Within DFT-r2SCAN, NbNiZn2 [P4/mmm] is found to have a formation energy relative to the convex hull of 95 meV/atom, an E_coh per atom of 3.66 eV/atom, a DOS at the Fermi level of 0.53 per eV per atom, a band-structure Sommerfeld coefficient γ_band of 5.00 mJ/(mol K²) and a ρ_calc of 8.54 g cm⁻³. Within PBEsol+DMFT, Ni3Co4 [I4/mmm] is found to have a Sommerfeld coefficient γ of 261.24 mJ/(mol K²). Within r²SCAN+rVV10, BaN [C2/m] is found to have a phonon contribution to the entropy (T = 50 K) of 10.6 J/(mol K), a phonon contribution to the entropy (T = 100 K) of 26.6 J/(mol K), a phonon contribution to the entropy (T = 200 K) of 51.8 J/(mol K), a phonon contribution to the entropy (T = 298 K) of 69.0 J/(mol K), a phonon contribution to the entropy (T = 600 K) of 101.4 J/(mol K) and a phonon contribution to the entropy (T = 1000 K) of 126.2 J/(mol K). LaCoIrGe2 [I-4m2] was studied in PBEsol+DMFT, where its Sommerfeld coefficient γ equals 7.525 mJ/(mol K²). Within PBEsol+DMFT, rhodium monoboride (RhB) [I41md] is found to have a Sommerfeld coefficient γ of 1.608 mJ/(mol K²). Within r²SCAN+rVV10, Sn3GeTe4 [R3m] is found to have a C_V,m at 50 K of 123.2 J/(mol K), a C_V,m at 100 K of 174.4 J/(mol K), a C_V,m at 200 K of 192.8 J/(mol K), a C_V,m at 298 K of 196.0 J/(mol K), a C_V,m at 600 K of 198.4 J/(mol K) and a C_V,m at 1000 K of 199.2 J/(mol K). Ti3Se4 [C2/m] was studied in PBEsol+DMFT, where its Sommerfeld coefficient γ equals 23.758 mJ/(mol K²). Within PBEsol+DMFT, YCo2Sn [Fm-3m] is found to have a Sommerfeld coefficient γ of 51.28 mJ/(mol K²). C16H8Cl3Cu2N4S4Se4 [P-1] was studied in r²SCAN+rVV10, where its formation energy relative to the convex hull equals 368 meV/atom, its E_coh per atom equals 4.69 eV/atom, its DOS at the Fermi level equals 0.14 per eV per atom, its band-structure Sommerfeld coefficient γ_band equals 13.9 mJ/(mol K²) and its ρ_calc equals 2.66 g cm⁻³. Ag2PdCl5 [Cmcm] was studied in r²SCAN+rVV10, where its formation energy relative to the convex hull equals 23 meV/atom, its E_coh per atom equals 2.82 eV/atom, its DOS at the Fermi level equals 0.09 per eV per atom, its band-structure Sommerfeld coefficient γ_band equals 1.68 mJ/(mol K²) and its ρ_calc equals 4.30 g cm⁻³. Within DFT-r2SCAN, TiSiS [P4/nmm] is found to have a formation energy relative to the convex hull of 40 meV/atom, an E_coh per atom of 5.17 eV/atom, a DOS at the Fermi level of 0.22 per eV per atom, a band-structure Sommerfeld coefficient γ_band of 1.56 mJ/(mol K²) and a ρ_calc of 4.02 g cm⁻³. ordered BaMg0.75Zn0.25 [P4/mmm] was studied in DFT-r2SCAN, where its formation energy relative to the convex hull equals 36 meV/atom, its E_coh per atom equals 1.92 eV/atom, its DOS at the Fermi level equals 0.77 per eV per atom, its band-structure Sommerfeld coefficient γ_band equals 3.64 mJ/(mol K²) and its ρ_calc equals 3.59 g cm⁻³. Within PBEsol+DMFT, the Hf4CoP(101) surface [P4/mcc] (film thickness 4.0 Å) is found to have a Sommerfeld coefficient γ of 12.900 mJ/(mol K²). Within PBEsol, harmonic, NiAs-type scandium monotelluride (ScTe) [P63/mmc] (element: Te) is found to have an upper bound over lower bound of the lowest phononic bandgap from DFT-PBEsol (taken as 1 without a gap) of 1.12, a zero-point vibrational energy calculated with PBEsol of 27.3 meV/atom, a harmonic lattice entropy at 298 K from PBEsol phonons of 73.4 J/(mol K), an average Te vibrational frequency (PBEsol) of 114 cm⁻¹, a Te-sublattice mean force constant with the PBEsol functional of 116 N/m and a PBEsol rms displacement of Te along one axis at 0 K of 0.0375 Å. Within DFT-r2SCAN, Eu2ZnAl7 [P4mm] is found to have a formation energy relative to the convex hull of 0.0 meV/atom, an E_coh per atom of 3.45 eV/atom, a DOS at the Fermi level of 0.25 per eV per atom, a band-structure Sommerfeld coefficient γ_band of 5.9 mJ/(mol K²) and a ρ_calc of 4.54 g cm⁻³. WC-type vanadium nitride (VN) was studied in PBEsol+DMFT, where its Sommerfeld coefficient γ equals 0.516 mJ/(mol K²). Measurements on VN (B1, Fm-3m) find a Sommerfeld coefficient of 8.6 mJ/(mol K²) (low-temperature specific heat). CrW2CN2 [I4/mmm] was studied in PBEsol+DMFT, where its Sommerfeld coefficient γ equals 14.814 mJ/(mol K²). ordered YTe0.5Se0.25S0.25 [P2/m] was studied in r²SCAN+rVV10, where its formation energy relative to the convex hull equals 40 meV/atom, its E_coh per atom equals 5.40 eV/atom, its DOS at the Fermi level equals 0.31 per eV per atom, its band-structure Sommerfeld coefficient γ_band equals 1.46 mJ/(mol K²), its ρ_calc equals 5.86 g cm⁻³ and its SOC-corrected formation energy equals -1.871 eV/atom. Within r²SCAN+U, ScGa2MoO6 [C2/c] is found to have a C_V,m at 50 K of 20 J/(mol K), a C_V,m at 100 K of 68 J/(mol K), a C_V,m at 200 K of 143 J/(mol K), a C_V,m at 298 K of 185 J/(mol K), a C_V,m at 600 K of 229 J/(mol K) and a C_V,m at 1000 K of 242 J/(mol K). Within PBEsol+DMFT, YPd2Bi [P4/mmm] (ordered P4/mmm structure with 67% unlike-atom pairs) is found to have a Sommerfeld coefficient γ of 4.788 mJ/(mol K²). Within r²SCAN+U, sodium cobalt carbonophosphate (Na3Co(CO3)(PO4)) [P21] is found to have a phonon contribution to the entropy (T = 50 K) of 17 J/(mol K), a phonon contribution to the entropy (T = 100 K) of 69 J/(mol K), a phonon contribution to the entropy (T = 200 K) of 174 J/(mol K), a phonon contribution to the entropy (T = 298 K) of 257 J/(mol K), a phonon contribution to the entropy (T = 600 K) of 437 J/(mol K) and a phonon contribution to the entropy (T = 1000 K) of 588 J/(mol K). Within r²SCAN+rVV10, Ba3Pd2Sb4 [C2/m] is found to have a formation energy relative to the convex hull of 14 meV/atom, an E_coh per atom of 3.99 eV/atom, a DOS at the Fermi level of 0.38 per eV per atom, a band-structure Sommerfeld coefficient γ_band of 8.01 mJ/(mol K²), a ρ_calc of 6.57 g cm⁻³ and a SOC-corrected formation energy of -1.019 eV/atom. Within r²SCAN+rVV10, harmonic, at constant volume, MoSeCl [F-43m] is found to have a C_v (r2SCAN, harmonic, T = 298 K) of 68.1 J/(mol K). Within r²SCAN, harmonic, Ti9Si2C8 [P-3m1] is found to have an upper-to-lower edge frequency ratio of the lowest phonon band gap (r2SCAN, 1 if no gap) of 1.06, a zero-point energy E_ZP from r2SCAN phonons of 78.2 meV/atom and a r2SCAN vibrational entropy at 298 K of 274 J/(mol K). Within r²SCAN+U, harmonic, La2CoGaO6 [R-3] is found to have a first phononic bandgap edge ratio f_upper/f_lower from r2SCAN+U (1 when there is no gap) of 1.06, a zero-point vibrational energy (ZPVE) calculated with r2SCAN+U of 61.4 meV/atom and a vibrational contribution to the entropy at T = 298 K from r2SCAN with a Hubbard U correction of 207 J/(mol K). Ba2Bi2O5 [P21/c] was studied in harmonic phonons in HSE06 (as a correction to r²SCAN's), where its high-to-low edge ratio of the lowest-lying vibrational band gap with the HSE06 hybrid functional (1 for a gapless spectrum) equals 1.08, its harmonic ZPVE at the HSE06 level equals 42.3 meV/atom, its lattice vibrational entropy at 298 K from HSE06 harmonic phonons equals 288.9 J/(mol K) and its lattice heat capacity at 298 K from HSE06 harmonic phonons equals 196.2 J/(mol K). Within DFT-r2SCAN, Hf3TaRu4 [P4/mmm] is found to have a formation energy relative to the convex hull of 22 meV/atom, an E_coh per atom of 7.26 eV/atom, a DOS at the Fermi level of 0.45 per eV per atom, a band-structure Sommerfeld coefficient γ_band of 8.40 mJ/(mol K²), a ρ_calc of 14.07 g cm⁻³ and a SOC-corrected formation energy of -0.744 eV/atom. Cr4P3 [C2/m] was studied in DFT-r2SCAN, where its formation energy relative to the convex hull equals 0.0 meV/atom, its E_coh per atom equals 3.94 eV/atom, its DOS at the Fermi level equals 0.44 per eV per atom, its band-structure Sommerfeld coefficient γ_band equals 7.28 mJ/(mol K²) and its ρ_calc equals 5.17 g cm⁻³. Within DFT-r2SCAN, PdInGa5 [P4/mmm] is found to have a formation energy relative to the convex hull of 156 meV/atom, an E_coh per atom of 3.01 eV/atom, a DOS at the Fermi level of 0.41 per eV per atom, a band-structure Sommerfeld coefficient γ_band of 6.72 mJ/(mol K²) and a ρ_calc of 7.09 g cm⁻³. Within r²SCAN+rVV10, Hf-Y-O-N glass (cation ratio Hf:Y = 67:33, N/(N+O) = 0.22) (remark: a learned potential made the glass) is found to have a vibrational entropy at 300 K of 2.54 k_B per atom and a vibrational zero-point energy of 64.5 meV/atom. Ca2MgSb2 [Cmc21] was studied in r²SCAN+rVV10, where its phonon contribution to the entropy (T = 50 K) equals 25.5 J/(mol K), its phonon contribution to the entropy (T = 100 K) equals 71.0 J/(mol K), its phonon contribution to the entropy (T = 200 K) equals 141.0 J/(mol K), its phonon contribution to the entropy (T = 298 K) equals 187.5 J/(mol K), its phonon contribution to the entropy (T = 600 K) equals 272.0 J/(mol K) and its phonon contribution to the entropy (T = 1000 K) equals 335.5 J/(mol K). NiCuIn4 [P4/mmm] was studied in PBEsol+DMFT, where its Sommerfeld coefficient γ equals 5.298 mJ/(mol K²).